{"compound": "Cu2ZnO4", "space_group": "I4_1/amd", "method": "DFT (r2SCAN)", "rms displacement along one axis at 0 K (Cu) [Å]": 0.038, "rms displacement along one axis at 0 K (Zn) [Å]": 0.043, "rms displacement along one axis at 0 K (O) [Å]": 0.055}
{"compound": "tetradymite (Bi2Te2S)", "space_group": "R-3m", "method": "r2SCAN+rVV10", "gap slope with pressure [meV/GPa]": -160, "calculated gap slope with log volume [eV]": 4.44, "calculated least direct gap slope with log volume [eV]": 4.44, "hydrostatic bulk modulus [GPa]": 27.7}
{"compound": "Ag3VSe4", "space_group": "Ima2", "method": "DFT (r2SCAN)", "remark": "doubtful: it includes the strain energy of another functional's geometry", "formation energy [eV/atom]": -0.25}
{"compound": "Ca5Sm2Rh", "space_group": "Cmcm", "method": "DFT-PBEsol", "bulk modulus [GPa]": 27}